{"formula": "rock-salt BaSe", "sg": "Fm-3m", "xc": "LDA", "cell volume V (Z = 4) [Å³]": 273.5}